* HgCdZn [#40]: r²SCAN+rVV10 plasma energy along the a direction 7.07 eV, plasma frequency along the b axis 7.34 eV, Drude plasma frequency for E ∥ c 7.26 eV, ħω_p (largest principal component) 7.34 eV